Simulation summary

compound, symmetry, method, result
Se, Pbam, PET-MAD-S 1.6 (machine-learned potential), conventional cell volume 105.1 Å³; number of atoms in the cell 4
CaAl2P2, P63/mmc, r2SCAN meta-GGA, cell volume V (10 atoms) 212.9 Å³
In2Ga3N5, I-4m2, DFT (PBEsol), cell volume V 258.1 Å³; number of formula units Z 2
Sn5Si3, Cm, r2SCAN meta-GGA, volume of the conventional unit cell 465.5 Å³; number of formula units Z 2